DFT results

Compound & Symmetry & Method & Result \\
\hline
K5(AsO4)F2 & Amm2 & DFT-r2SCAN & mean Bader basin volume (K) 19.9 Å³; mean Bader basin volume (As) 8.3 Å³; mean Bader basin volume (O) 18.8 Å³; mean Bader basin volume (F) 18.1 Å³ \\
monoclinic Rb3Pr2HoTe6 & C2/m & r²SCAN+rVV10 & mean Bader basin volume (Rb) 29.8 Å³; mean Bader basin volume (Pr) 22.4 Å³; mean Bader basin volume (Ho) 17.8 Å³; mean Bader basin volume (Te) 51.4 Å³ \\